First-principles data

When triclinic Ge1 Hf1 O7 Si1 Sn1 (P1) is calculated with r²SCAN, the unit cell volume is 144.2 Å³ and the number of formula units Z is 1.
We ran PBEsol on RhPt (R-3m) and found that its unit cell volume (hexagonal axes, 12 atoms) is 171.5 Å³.
When rhombohedral Ga1 Na1 O2 (R3̄m) is calculated with PBEsol, the unit cell volume (hexagonal axes, Z = 3) is 148.3 Å³.
We ran HSE06 on orthorhombic F2 Hg1 (Pnma) and found that its unit cell volume (Z = 4) is 166.8 Å³.
We ran SevenNet-l3i5 (machine-learned potential) on orthorhombic S3 Ti2 (Immm) and found that its unit cell volume (10 atoms) is 176.0 Å³.
When NaCdI3 (R-3) is calculated with PBEsol, the unit cell volume (hexagonal axes, Z = 6) is 1069 Å³.
When HgZnTe2 (P-4m2) is calculated with HSE06, the unit cell volume is 256.6 Å³, the number of formula units Z is 2 and the volume per atom is 32.07 Å³.
When cubic Au1 Ga1 Li1 Sc1 (F4̄3m) is calculated with AM05, the unit cell volume is 255.4 Å³ and the number of formula units Z is 4.
When Mg2CdZnSe3S (Cm) is calculated with r²SCAN, the unit cell volume is 400.4 Å³, the number of formula units Z is 2 and the volume per atom is 25.03 Å³.
We ran SevenNet-l3i5 (machine-learned potential) on Co2FeSi (Fm-3m) and found that its unit cell volume is 178.4 Å³ and its number of formula units Z is 4.
When VZn3 (Pm-3m) is calculated with PBE, the unit cell volume (Z = 1) is 55.93 Å³.
We ran LDA on half-Heusler NbFeSb and found that its unit cell volume (12 atoms) is 202.0 Å³.
We ran HSE06 on tetragonal Cu1 Y2 Zn1 (P4/mmm) and found that its unit cell volume (4 atoms) is 88.83 Å³.
We ran PBEsol on orthorhombic Ag1 Au3 Cu4 Sn4 (Amm2) and found that its unit cell volume is 426.4 Å³ and its number of formula units Z is 2.
When tetragonal Ca1 In2 Nb1 Ti2 (P4/mmm) is calculated with PBEsol, the unit cell volume is 123.1 Å³ and the number of formula units Z is 1.
We ran optB88-vdW on tetragonal Ag1 Al2 La1 (P4/nmm) and found that its unit cell volume (8 atoms) is 181.8 Å³ and its volume per atom is 22.72 Å³.